Within r²SCAN, Ba3In4Al2 in C2/m is found to have an interband ε_2 at 0.5 eV of 26, an interband ε_2 at 0.75 eV of 18, an interband ε_2 at 1 eV of 17, an interband ε_2 at 1.25 eV of 23, an interband ε_2 at 1.5 eV of 16 and an interband ε_2 at 2 eV of 5.7.

Within r²SCAN, tetragonal CeZn2Ga2 in I4/mmm is found to have an interband ε_2 at 0.5 eV of 36, an interband ε_2 at 0.75 eV of 46, an interband ε_2 at 1 eV of 38, an interband ε_2 at 1.25 eV of 28, an interband ε_2 at 1.5 eV of 26 and an interband ε_2 at 2 eV of 25.

Within r²SCAN, trigonal ScPd2In2 in P-3m1 is found to have an interband ε_2 at 3 eV of 14 and an interband ε_2 at 5 eV of 7.7.

Within r²SCAN, ThCo2Si2 in I4/mmm is found to have an interband ε_2 at 0.5 eV of 36, an interband ε_2 at 0.75 eV of 22, an interband ε_2 at 1 eV of 16, an interband ε_2 at 1.25 eV of 13, an interband ε_2 at 1.5 eV of 12 and an interband ε_2 at 2 eV of 13.

Within r²SCAN, cubic Re3As7 in Im-3m is found to have an interband ε_2 at 0.5 eV of 23, an interband ε_2 at 0.75 eV of 15, an interband ε_2 at 1 eV of 3.8, an interband ε_2 at 1.25 eV of 3.1, an interband ε_2 at 1.5 eV of 3.0 and an interband ε_2 at 2 eV of 15.

monoclinic Ni2RhZn2 in C2/m was studied in r²SCAN, where its interband ε_2 at 0.5 eV equals 76, its interband ε_2 at 0.75 eV equals 55, its interband ε_2 at 1 eV equals 38, its interband ε_2 at 1.25 eV equals 38, its interband ε_2 at 1.5 eV equals 34 and its interband ε_2 at 2 eV equals 20.

Within r²SCAN, tetragonal ZrNbPd14 in P4/mmm is found to have an interband ε_2 at 0.5 eV of 66, an interband ε_2 at 0.75 eV of 47, an interband ε_2 at 1 eV of 32, an interband ε_2 at 1.25 eV of 28, an interband ε_2 at 1.5 eV of 38 and an interband ε_2 at 2 eV of 31.

La2RuCu3 in Cm was studied in r²SCAN, where its interband ε_2 at 3 eV equals 14 and its interband ε_2 at 5 eV equals 6.0.